First-principles data

Q: What does r2SCAN give for MgRhIr2 [Imma]?
A: The zz component of the Mg electric-field-gradient tensor in its principal axis system is 1.42 ×10²¹ V/m², the EFG asymmetry parameter η at the Mg site is 0.20, the magnitude of e²qQ/h at the Mg site is 6.83 MHz, the max. NQR freq. (Mg) is 2.03 MHz and the zz component of the Rh electric-field-gradient tensor in its principal axis system is 1.67 ×10²¹ V/m².

Task: estimate the r2SCAN result for La4CO3 [Cmmm].
Answer: zz component of the C electric-field-gradient tensor in its principal axis system 0.11 ×10²¹ V/m² and EFG asymmetry parameter η at the C site 0.05

Task: estimate the r²SCAN+U result for CuRhAsO6 [Cc].
Answer: zz component of the As electric-field-gradient tensor in its principal axis system 2.74 ×10²¹ V/m², EFG asymmetry parameter η at the As site 0.26, magnitude of e²qQ/h at the As site 20.6 MHz and max. NQR freq. (As) 10.4 MHz

Q: What does r2SCAN give for Rh5Cu [Cm]?
A: The zz component of the Cu electric-field-gradient tensor in its principal axis system is -0.60 ×10²¹ V/m², the EFG asymmetry parameter η at the Cu site is 0.39, the magnitude of e²qQ/h at the Cu site is 3.19 MHz and the max. NQR freq. (Cu) is 1.64 MHz.

Q: What does r2SCAN give for CaNi4Ge6 [I-42m]?
A: The zz component of the Ca electric-field-gradient tensor in its principal axis system is 3.38 ×10²¹ V/m², the EFG asymmetry parameter η at the Ca site is 0.00, the magnitude of e²qQ/h at the Ca site is 3.34 MHz, the max. NQR freq. (Ca) is 0.715 MHz, the zz component of the Ni electric-field-gradient tensor in its principal axis system is -1.48 ×10²¹ V/m² and the EFG asymmetry parameter η at the Ni site is 0.50.

Q: What does r²SCAN+rVV10 give for RhOF [Pmmn]?
A: The zz component of the Rh electric-field-gradient tensor in its principal axis system is 1.61 ×10²¹ V/m², the EFG asymmetry parameter η at the Rh site is 0.13, the zz component of the O electric-field-gradient tensor in its principal axis system is -3.16 ×10²¹ V/m², the EFG asymmetry parameter η at the O site is 0.73, the magnitude of e²qQ/h at the O site is 1.96 MHz and the max. NQR freq. (O) is 0.541 MHz.

Task: estimate the r²SCAN+rVV10 result for PbSCl [C2/m].
Answer: zz component of the Cl electric-field-gradient tensor in its principal axis system 2.96 ×10²¹ V/m², EFG asymmetry parameter η at the Cl site 0.97, magnitude of e²qQ/h at the Cl site 5.85 MHz and max. NQR freq. (Cl) 3.35 MHz

Q: What does r2SCAN give for YAgSnS4 [Imma]?
A: The zz component of the Ag electric-field-gradient tensor in its principal axis system is 1.80 ×10²¹ V/m², the EFG asymmetry parameter η at the Ag site is 0.46, the zz component of the Y electric-field-gradient tensor in its principal axis system is 4.70 ×10²¹ V/m², the EFG asymmetry parameter η at the Y site is 0.72, the zz component of the Sn electric-field-gradient tensor in its principal axis system is -4.28 ×10²¹ V/m² and the EFG asymmetry parameter η at the Sn site is 0.59.

Task: estimate the r2SCAN result for Rb5Zr2F13 [C2/m].
Answer: zz component of the Zr electric-field-gradient tensor in its principal axis system 5.41 ×10²¹ V/m², EFG asymmetry parameter η at the Zr site 0.86, magnitude of e²qQ/h at the Zr site 23.0 MHz and max. NQR freq. (Zr) 6.23 MHz

Q: What does r2SCAN give for Na3Sc2USe6 [C2/m]?
A: The zz component of the Sc electric-field-gradient tensor in its principal axis system is -0.10 ×10²¹ V/m², the EFG asymmetry parameter η at the Sc site is 0.53, the magnitude of e²qQ/h at the Sc site is 0.534 MHz and the max. NQR freq. (Sc) is 0.111 MHz.

Q: What does r2SCAN give for LiBa4CuO4(CO3)2 [I-42m]?
A: The zz component of the C electric-field-gradient tensor in its principal axis system is 3.00 ×10²¹ V/m² and the EFG asymmetry parameter η at the C site is 0.14.

Q: What does r²SCAN+rVV10 give for C28H26Mn2N4O10 [P-1]?
A: The zz component of the Mn electric-field-gradient tensor in its principal axis system is 4.80 ×10²¹ V/m², the EFG asymmetry parameter η at the Mn site is 0.60, the magnitude of e²qQ/h at the Mn site is 38.3 MHz and the max. NQR freq. (Mn) is 10.8 MHz.